Computed values

Sr3Ga2P4 in C2/c; derived from AMSET without the carriers' screening of phonons (r²SCAN's bands fitted to HSE06's, with spin-orbit coupling), and from the phonons' Boltzmann equation (r²SCAN+U); ZT_max (p-type, T = 600 K, κph scaled from 300 K): 0.1705